Computed values

At the AM05 level, ScV2B6 (P6/mmm) (P6/mmm order with 42% unlike pairs) shows a computed energy band gap of 0.0 eV.
According to r2SCAN, triclinic Gd₂SiO₄(CO₃) (P1̄) has a maximum integrated spin magnetization within an atomic sphere of 6.88 Bohr magnetons.
According to r²SCAN with HSE06 band edges, a Sb dopant on a Sn site in monoclinic Cu₆Zn₃Sn₃Se₄S₈ (Cm) (2a site, fractional coordinates 0.0, 0, 0.51, growth limit where the defect forms most readily) has a defect formation energy E^f for a mid-gap Fermi level of 0.85 eV.
According to r2SCAN, rhombohedral Zn₂Cd₃Se₃Te₂ (R3m) has an average electron effective mass of 0.10 m_e.
According to r2SCAN, CoZn2 (Cmcm) has an elastic stiffness C11 of 268 GPa, an elastic stiffness C12 of 83.1 GPa, an elastic stiffness C13 of 63.2 GPa, an elastic stiffness C22 of 226 GPa, an elastic stiffness C23 of 82.4 GPa and an elastic stiffness C33 of 257 GPa.
At the r²SCAN+rVV10 level, rhombohedral SrYSe₂ (R3̄m) (remark: metallic, and in good metals electrons carry most of the heat) shows a B/G of 1.61, a speed of sound (longitudinal) of 4.76 km/s, a shear sound velocity of 2.78 km/s, an average speed of sound of 3.08 km/s, a Debye temperature (Θ_D) of 308 K and a minimal lattice thermal conductivity (k_min) of 0.65 W/(m K).
At the HSE06 with spin–orbit coupling level, mobile electrons in paratellurite (tellurium dioxide) shows an absolute Seebeck coefficient S(T = 600 K) at doping level N = 1e+18 cm⁻³ of -732 μV/K, an absolute Seebeck coefficient S(T = 600 K) at doping level N = 1e+19 cm⁻³ of -533 μV/K, an absolute Seebeck coefficient S(T = 600 K) at doping level N = 1e+20 cm⁻³ of -336 μV/K and an absolute Seebeck coefficient S(T = 600 K) at doping level N = 1e+21 cm⁻³ of -148 μV/K.
At the r2SCAN level, monoclinic Ir₃Te₂Se₄ (C2/m) shows an electronic density of states at the Fermi level N(E_F) of 0.30 per eV per atom.
At the PBEsol level, orthorhombic Sc₃Ni₂Si₃ (Cmcm) shows a compression modulus of 133 GPa.
According to r2SCAN, trigonal Tl₃Zn₂SnF₉ (P3̄m1) has an average electron effective mass of 1.00 m_e.
At the r2SCAN level, orthorhombic NbCrMn (Imma) shows an average Bader volume per Nb atom of 15.2 Å^3, an average Bader volume per Cr atom of 13.1 Å^3 and an average Bader volume per Mn atom of 13.5 Å^3.
According to r2SCAN, orthorhombic LaMg₂Ga₄ (Immm) has a real part of the dielectric function at 633 nm of 4.8 and an ε_2 at 633 nm of 23.
According to LDA, MgTe (P42/mnm) (remark: without LO-TO splitting) has a maximum zone-center phonon frequency (no LO-TO splitting) of 279 cm-1.
According to PBEsol, Nb4Ge3Sn (Pm) (remark: without LO-TO splitting) has a maximum zone-center phonon frequency (no LO-TO splitting) of 281 cm-1.
At the r²SCAN+U level, monoclinic Ca₂MnWO₆ (P2₁/c) (remark: without LO-TO splitting) shows a maximum zone-center phonon frequency (no LO-TO splitting) of 799 cm-1.
At the HSE06 level, monoclinic SrPtF₅ (C2/c) shows a computed energy band gap of 0.0 eV.
At the r²SCAN+rVV10 level, a PbS(111) [Fm3̄m]/Cd₂GeAs₄(100) [Pnma] junction shows a work of separation of 0.44 J/m^2, a minimum distance across the interface d_min of 3.03 Å and an interface dipole Δ of -0.85 eV.
At the r2SCAN level, rhombohedral Mg₃Hf₂ (R3̄m) shows a real part of the dielectric function at 633 nm of -17 and an ε_2 at 633 nm of 27.
At the r²SCAN+rVV10 level, tetragonal NdPtAl₃ (I4mm) (remark: 4f moments left out) shows a net magnetic moment μ of 0.0 Bohr magnetons per atom.
According to r2SCAN, beta-UO2(SO4) (P21/c) has an E(VB) − E(VB−1) of 0.00 eV.
According to r²SCAN+rVV10, a Tc(0001) [P6₃/mmc]/Bi₂GeTe₄(0001) [R3̄m] junction (remark: this method failed a lab check: work of separation) has a work of separation of 1.68 J/m^2.
According to PBEsol, Ba6MgLi (I4/mmm) has a c33 of 15.58 GPa, a c44 of 10.13 GPa, a ν_VRH of 0.201, a polycrystalline longitudinal elastic wave velocity v_l of 2.377 km/s, a S-wave velocity of the polycrystalline material of 1.453 km/s and a θ_D from the mean sound velocity of 130.1 K.
According to HSE06 with spin–orbit coupling, mobile electrons in monoclinic sodium orthoborate (Na₃BO₃) (P2₁/c) has an absolute Seebeck coefficient S(T = 600 K) at doping level N = 1e+18 cm⁻³ of -498 μV/K, an absolute Seebeck coefficient S(T = 600 K) at doping level N = 1e+19 cm⁻³ of -302 μV/K and an absolute Seebeck coefficient S(T = 600 K) at doping level N = 1e+20 cm⁻³ of -127 μV/K.
At the r²SCAN with HSE06 band edges level, a native Si interstitial in monoclinic SrSi₇N₁₀ (Pc) shows a number of unpaired electrons (q = -4) of 0.00.
At the r2SCAN level, hexagonal YIr₂ (P6₃/mmc) shows an optical absorption per unit volume of a small spherical particle in water between 400 and 700 nm of 11 μm²/μm³ and an optical absorption per unit volume of a small spherical particle in water between 700 and 1350 nm of 3.6 μm²/μm³.
Experimentally, HfOs (Pm-3m) has a formation enthalpy of -93.4 kJ/mol. At the r2SCAN level, cubic HfOs (Pm3̄m) shows an E_form of -0.8 eV atom⁻¹.
According to r2SCAN, trigonal Zr₄Ga₂CN (P3̄m1) has a ħω_p of 3.51 eV, a Fermi velocity v_F (rms) of 4.90 ×10⁵ m/s, a figure of merit ρ_0λ of 21.0 ×10⁻¹⁶ Ω m², a minimum plasma frequency of 2.77 eV, a highest plasma frequency ω_p in any direction of 3.83 eV and a product of resistivity and electron mean free path along the most favourable axis of 18.2 ×10⁻¹⁶ Ω m².
According to GW (G0W0@r²SCAN), CsRb3Cd4O2S4 (P1) (on the lattice of CsRb3Cd4O2Se4) has a computed minimum direct energy gap of 2.701 eV.
According to r2SCAN, tetragonal K₂SrCdBi₂ (P4̄m2) has a compression modulus of 19 GPa.
At the PET-MAD-S 1.6 (machine-learned potential) level, trigonal FrKAu₂Te₂ (P3̄m1) shows an average volume per atom of 34 Å³ per atom.
According to r²SCAN+rVV10 shifted to the HSE06 gap, orthorhombic BaYAgSeS₂ (Cmcm) has a computed energy difference ΔE (absorption onset minus band gap) of 0.69 eV, a photon energy hν at the 10 per micron onset of direct absorption of 3.87 eV, a 589 nm absorption coefficient due to k-conserving transitions of 0.00 per μm and an ideal solar cell efficiency for a 0.5 μm thick absorber with direct absorption only of 6.4 %.
According to r²SCAN+U, the (0001) surface of Y7AlCr8Te8O48 (P-1) has a surface energy of 1.5 J/m^2.